Calculated properties

Calculations on CaAuIn4 (space group Cmcm) with r2SCAN yield a DOS at E_F with SOC of 0.26 per eV per atom.
With r2SCAN, we obtain for RhSn4 (space group I41/acd) a DOS at E_F with SOC of 0.36 per eV per atom.
With r2SCAN, we obtain for Y4Pt3Sn (space group Pmm2) a DOS at E_F with SOC of 0.68 per eV per atom.
Calculations on Sr3Ir2In2 (space group Pbcm) with r2SCAN yield a DOS at E_F with SOC of 0.44 per eV per atom.